- Rb2CuTaTe4 (Fddd): r²SCAN+rVV10 incompressibility 19 GPa
- Al1 La1 Mg1 Y1 (F-43m, no. 216): r2SCAN incompressibility 49 GPa
- Pt4Cu (I4/m): r2SCAN incompressibility 250 GPa
- Sc2NiCu (P21/m): r2SCAN incompressibility 96 GPa
- B1 Pd6 Y2 (R-3m, no. 166): r2SCAN incompressibility 147 GPa
- DyPt2Si (Pnma): r2SCAN incompressibility 160 GPa
- Hf6InAl (P4/mmm): r2SCAN incompressibility 111 GPa
- GeSi (R-3m): r2SCAN incompressibility 84 GPa
- Cr3CoRh4 (I4/mmm): r2SCAN incompressibility 194 GPa
- C5 Mo1 Nb2 W2 (P3m1, no. 156): PET-OMat-S (machine-learned potential) incompressibility 322 GPa
- Ag2 Sn4 Sr3 (C2/m, no. 12): r2SCAN incompressibility 44 GPa
- C22H20Mn2N4O12P2 (P-1, no. 2): r²SCAN+rVV10 incompressibility 22 GPa